Calculated properties

| Crystal | Space group | Case | Method | Result |
|---|---|---|---|---|
| KNaRhH$_{5}$ | Pmm2, no. 25 | - | DFT (r2SCAN) | mean atomic volume 13 Å³/atom |
| CsCH$_{3}$ | P6$_{3}$mc, no. 186 | gap: HSE06 | the Bethe-Salpeter equation (on r2SCAN's bands, from HSE06's gap) | optical gap (first bright exciton, based on the HSE06 fundamental gap) 2.33 eV |